1. brannerite-type thorium titanate: r2SCAN shifted to the HSE06 gap refractive index at 589 nm at 11° to the c axis 2.18, refractive index nb at 589 nm 2.20, 589 nm refractive index along an indicatrix axis inclined at 40° to a 2.22